Simulation summary

| Crystal | Space group | System | Functional | Remark | Result |
|---|---|---|---|---|---|
| MoNiV | P4/nmm | - | r²SCAN | - | V 3d orbital occupancy per atom 3.9; band center ε_3d − E<sub>F</sub> of occupied V states -2.20 eV; Mo 4d orbital occupancy per atom 5.3; band center ε_4d − E<sub>F</sub> of occupied Mo states -2.65 eV; Ni 3d orbital occupancy per atom 8.8; band center ε_3d − E<sub>F</sub> of occupied Ni states -2.28 eV |
| Bi<sub>3</sub>InSe<sub>3</sub>Te<sub>3</sub> | R3m | - | vdW-DF-cx | doubtful: it includes the strain energy of another functional's geometry | E<sub>form</sub> -0.34 eV atom⁻¹ |
| Ca<sub>2</sub>Ir<sub>3</sub>PtSn<sub>4</sub> | P-4m2 | - | r²SCAN | - | ρ × λ (worst axis) 37.6 ×10⁻¹⁶ Ω m² |
| MgOSc<sub>3</sub> | Cm | - | r²SCAN | - | Sc 3d projected DOS at the Fermi level (states/eV per Sc atom) 0.98; O 2p projected DOS at the Fermi level (states/eV per O atom) 0.031 |
| Ir3Al4 | R-3m | - | GGA-PBEsol | - | average DOS within approximately ±0.4 eV of the Fermi level 0.393 states/eV per atom |
| PtSSe<sub>3</sub>V | P3m1 | - | GGA-PBEsol | - | average DOS within approximately ±0.2 eV of the Fermi level 0.466 states/eV per atom; spin polarisation near the Fermi level 75.38 %; maximum local spin moment 1.666 Bohr magnetons |
| In<sub>2</sub>O<sub>6</sub>SnSr | R-3 | at 600 K | r²SCAN | - | κ<sub>L</sub> along a 5.0 W m⁻¹ K⁻¹; b-direction phonon thermal conductivity k<sub>ph</sub> 5.0 W m⁻¹ K⁻¹; lattice thermal conductivity along the c axis 2.1 W m⁻¹ K⁻¹ |
| Hg3CdS4 | Pmn21 | S on Hg's site, site 4b at 0.25 0.33 0.5 | r²SCAN+rVV10 with HSE06 band edges | further charges may be stable | no. of unpaired electrons for defect charge +2 0.00; no. of unpaired electrons for defect charge +1 1; no. of unpaired electrons for defect charge 0 0.00 |
| Ca2InAlSe5 | Cmc21 | - | r²SCAN+rVV10 shifted to the HSE06 gap | - | calculated E<sub>onset</sub> − E<sub>g</sub> 0.18 eV; optical absorption edge at 10 μm⁻¹ (direct transitions only) 2.77 eV; direct optical absorption coefficient α at λ = 589 nm 0.00 per μm; ideal solar cell efficiency for a 0.5 μm thick absorber with direct absorption only 14.5 % |
| CuSe<sub>2</sub>Zn | P3m1 | - | r²SCAN | - | Cu 3d projected DOS at the Fermi level (states/eV per Cu atom) 0.59; Zn 3d projected DOS at the Fermi level (states/eV per Zn atom) 0.023; Se 4p projected DOS at the Fermi level (states/eV per Se atom) 0.58 |
| LiCrS2 | C2/m | - | mBJ | - | net spin moment 0.00 μB per atom |
| CuF<sub>6</sub>In | C2/m | - | r²SCAN+rVV10 | - | elastic stiffness constant C<sub>46</sub> 6.4 GPa |